| formula | symmetry | method | remark | result |
|---|---|---|---|---|
| glassy ZrIr (atomic ratio Zr:Ir = 74:26) | - | r²SCAN | a learned potential made the glass | electronic density of states at the Fermi energy 0.95 per eV per atom; γ_band 2.6 ×10⁻⁴ k_B/K per atom |
| amorphous Zr67W28Si5 | - | r²SCAN | a learned potential made the glass | electronic density of states at the Fermi energy 0.96 per eV per atom; γ_band 2.8 ×10⁻⁴ k_B/K per atom |
| amorphous Mo50Ni50 | - | r²SCAN | a learned potential made the glass; some cells are partly ordered | electronic density of states at the Fermi energy 0.94 per eV per atom; γ_band 2.6 ×10⁻⁴ k_B/K per atom |
| glassy TaAl | - | r²SCAN | a learned potential made the glass; some cells are partly ordered | electronic density of states at the Fermi energy 0.49 per eV per atom; γ_band 1.4 ×10⁻⁴ k_B/K per atom |
| glassy W₂NiP | - | r²SCAN | a learned potential made the glass | electronic density of states at the Fermi energy 0.57 per eV per atom; γ_band 1.6 ×10⁻⁴ k_B/K per atom |
| Eu2FeVO6 | P21/c | r2SCAN+U | - | DOS at EF 0.97 per eV per atom; unenhanced Sommerfeld coefficient γ 22.8 mJ/(mol K²); mass per unit volume 7.29 g cm⁻³ |
| glassy ZrCuNiNbTi (atomic ratio Zr:Cu:Ni:Nb:Ti = 30:20:20:15:15) | - | r²SCAN | a learned potential made the glass | electronic density of states at the Fermi energy 0.89 per eV per atom; γ_band 2.5 ×10⁻⁴ k_B/K per atom |
| glassy TaCuIrPt (atomic ratio Ta:Cu:Ir:Pt = 62:23:8:7) | - | r²SCAN | a learned potential made the glass; some cells are partly ordered | electronic density of states at the Fermi energy 0.70 per eV per atom; γ_band 2.0 ×10⁻⁴ k_B/K per atom |
| glassy WAlHfSi (atomic ratio W:Al:Hf:Si = 45:25:15:15) | - | r²SCAN | a learned potential made the glass; some cells are partly ordered | electronic density of states at the Fermi energy 0.49 per eV per atom; γ_band 1.4 ×10⁻⁴ k_B/K per atom |
| glassy LaCaTi (atomic ratio La:Ca:Ti = 44:30:26) | - | r²SCAN | a learned potential made the glass; the alloy has partly unmixed | electronic density of states at the Fermi energy 1.3 per eV per atom; γ_band 3.6 ×10⁻⁴ k_B/K per atom |
| tetragonal Sm₅Ga₃ | I4/mcm | r²SCAN | - | DOS at EF 0.84 per eV per atom; unenhanced Sommerfeld coefficient γ 15.76 mJ/(mol K²); mass per unit volume 7.34 g cm⁻³; M_tot (excl. 4f) 1.07 μB per formula unit |
| hexagonal Dy₆FeSb₂ | P6̄2m | r2SCAN+rVV10 | - | DOS at EF 0.76 per eV per atom; unenhanced Sommerfeld coefficient γ 16.20 mJ/(mol K²); mass per unit volume 8.87 g cm⁻³; M_tot (excl. 4f) 0.31 μB per formula unit; ΔEf with SOC -0.652 eV atom⁻¹ |
| glassy NiWB (atomic ratio Ni:W:B = 50:12:38) | - | r²SCAN | a learned potential made the glass | electronic density of states at the Fermi energy 0.48 per eV per atom; γ_band 1.3 ×10⁻⁴ k_B/K per atom |
| cubic Cu₃MgCo₄O₁₂ | Im3̄ | r2SCAN+U | - | DOS at EF 0.36 per eV per atom; unenhanced Sommerfeld coefficient γ 16.8 mJ/(mol K²); mass per unit volume 6.11 g cm⁻³ |
| Rb2Ce3O6 | C2/m | r2SCAN+U | - | DOS at EF 1.02 per eV per atom; unenhanced Sommerfeld coefficient γ 26.4 mJ/(mol K²); mass per unit volume 5.06 g cm⁻³ |
| glassy ZrAuNiSi (atomic ratio Zr:Au:Ni:Si = 65:13:12:10) | - | r²SCAN | a learned potential made the glass | electronic density of states at the Fermi energy 0.89 per eV per atom; γ_band 2.5 ×10⁻⁴ k_B/K per atom |
| tetragonal Tb₂Mg | I4/mmm | r²SCAN | - | DOS at EF 0.95 per eV per atom; unenhanced Sommerfeld coefficient γ 6.72 mJ/(mol K²); mass per unit volume 6.46 g cm⁻³; M_tot (excl. 4f) 0.81 μB per formula unit |
| glassy ZrCuTaP (atomic ratio Zr:Cu:Ta:P = 32:31:19:18) | - | r²SCAN | a learned potential made the glass | electronic density of states at the Fermi energy 0.61 per eV per atom; γ_band 1.7 ×10⁻⁴ k_B/K per atom |
| W2O5 | P2/m | r2SCAN+U | - | DOS at EF 0.13 per eV per atom; unenhanced Sommerfeld coefficient γ 2.24 mJ/(mol K²); mass per unit volume 7.89 g cm⁻³; N(EF) with SOC 0.14 per eV per atom |
| glassy WZr (atomic ratio W:Zr = 52:48) | - | r²SCAN | a learned potential made the glass | electronic density of states at the Fermi energy 0.87 per eV per atom; γ_band 2.4 ×10⁻⁴ k_B/K per atom |
| glassy CaTiZrNi (atomic ratio Ca:Ti:Zr:Ni = 54:21:18:7) | - | r²SCAN | a learned potential made the glass; the alloy has partly unmixed | electronic density of states at the Fermi energy 1.1 per eV per atom; γ_band 3.2 ×10⁻⁴ k_B/K per atom |
| MoSi glass (atomic ratio Mo:Si = 51:49) | - | r²SCAN | a learned potential made the glass | electronic density of states at the Fermi energy 0.54 per eV per atom; γ_band 1.6 ×10⁻⁴ k_B/K per atom |
| hexagonal Dy₆CoTe₂ | P6̄2m | r2SCAN+rVV10 | - | DOS at EF 0.80 per eV per atom; unenhanced Sommerfeld coefficient γ 17.01 mJ/(mol K²); mass per unit volume 9.23 g cm⁻³; M_tot (excl. 4f) 2.22 μB per formula unit; ΔEf with SOC -0.756 eV atom⁻¹ |
| glassy MoTiSi (atomic ratio Mo:Ti:Si = 72:16:12) | - | r²SCAN | a learned potential made the glass | electronic density of states at the Fermi energy 0.78 per eV per atom; γ_band 2.2 ×10⁻⁴ k_B/K per atom |
| orthorhombic NdYbS₃ | Cmcm | r²SCAN | 4f levels left out | DOS at EF 0.16 per eV per atom; unenhanced Sommerfeld coefficient γ 1.85 mJ/(mol K²); mass per unit volume 5.89 g cm⁻³; net magnetisation (Nd-4f moments not included) 0.00 μB per formula unit; ΔEf with SOC -2.231 eV atom⁻¹ |
| Sm3InN | Pm-3m | r²SCAN | - | DOS at EF 0.36 per eV per atom; unenhanced Sommerfeld coefficient γ 4.20 mJ/(mol K²); mass per unit volume 8.01 g cm⁻³ |
| glassy TaNiSiB (atomic ratio Ta:Ni:Si:B = 62:7:23:8) | - | r²SCAN | a learned potential made the glass | electronic density of states at the Fermi energy 0.52 per eV per atom; γ_band 1.4 ×10⁻⁴ k_B/K per atom |
| SmCd2 | P6/mmm | r²SCAN | - | DOS at EF 0.71 per eV per atom; unenhanced Sommerfeld coefficient γ 5.01 mJ/(mol K²); mass per unit volume 8.28 g cm⁻³; M_tot (excl. 4f) 0.24 μB per formula unit |
| monoclinic Ag₃Ni₃PdO₈ | C2/m | r2SCAN+U | - | DOS at EF 0.15 per eV per atom; unenhanced Sommerfeld coefficient γ 5.4 mJ/(mol K²); mass per unit volume 6.58 g cm⁻³ |
| hexagonal Tm₆CoBi₂ | P6̄2m | r2SCAN+rVV10 | - | DOS at EF 0.47 per eV per atom; unenhanced Sommerfeld coefficient γ 9.90 mJ/(mol K²); mass per unit volume 10.6 g cm⁻³; M_tot (excl. 4f) 3.14 μB per formula unit; ΔEf with SOC -0.540 eV atom⁻¹ |
| cubic Cu₃Co₄ZrO₁₂ | Im3̄ | r2SCAN+U | - | DOS at EF 0.36 per eV per atom; unenhanced Sommerfeld coefficient γ 17.2 mJ/(mol K²); mass per unit volume 6.66 g cm⁻³ |
| ZrCuMoN glass (atomic ratio Zr:Cu:Mo:N = 31:27:26:16) | - | r²SCAN | a learned potential made the glass | electronic density of states at the Fermi energy 0.59 per eV per atom; γ_band 1.7 ×10⁻⁴ k_B/K per atom |